Q: What does r2SCAN give for YAm5N6 (space group C2/m)?
A: The magnetic moment is 30.0 μB per formula unit.

Task: estimate the HSE06 result for TaMnNi2 (space group P4/mmm).
Answer: magnetic moment 1.88 μB per formula unit

Task: estimate the HSE06 result for TaTiFe4 (space group F-43m) (remark: doubtful).
Answer: magnetic moment 8.61 μB per formula unit

Q: What does r2SCAN give for In2(CN2)3 (space group Im-3)?
A: The magnetic moment is 0.00 μB per formula unit.